First-principles data

## Bi2AsSe (P2/c, monoclinic)
r2SCAN+rVV10 results
minimum bismuth–arsenic bond distance d_min: 2.79 Å
minimum bismuth–selenium bond distance d_min: 2.93 Å